Simulation summary

We ran HSE06 on the point defect Mo_W in W2NaRb3O8 (No. 164) (sublattice concentration 1/6) and found that its substitution energy E_sub is 0.59 eV.
When the point defect In_Sn in HfSnK2Se4 (No. 10) (sublattice concentration 1/4) is calculated with PET-MAD-S 1.6 (machine-learned potential), the substitution energy E_sub is -0.29 eV.
When Pd substituting for Cu in CuAuSn (I4/mmm) (1 in 10) is calculated with LDA (remark: doubtful: it includes the strain energy of another functional's geometry), the substitution energy E_sub is -0.58 eV.
We ran HSE06 on the point defect Mo_V in Ru2VSi (No. 123) (sublattice concentration 1/8) (remark: doubtful: the cell isn't fully relaxed) and found that its substitution energy E_sub is 1.10 eV.
We ran PBEsol on N substituting for C (next to 2 Ge and 2 Si) in Ge3Si7C2 (Cm) (1 in 6) and found that its substitution energy E_sub is -0.73 eV.
When Os substituting for Fe in epsilon-FeSi (P213) (1 in 16) is calculated with BLYP (remark: doubtful: it includes the strain energy of another functional's geometry), the substitution energy E_sub is 0.30 eV.
We ran PET-OMat-S (machine-learned potential) on the point defect In_Ga in GaRh5Mg2B2 (No. 127) (sublattice concentration 1/4) and found that its substitution energy E_sub is 1.08 eV.
When Ge substituting for Au in A15 V3Au (Pm-3n) (1 in 8) is calculated with PBEsol, the substitution energy E_sub is -1.54 eV.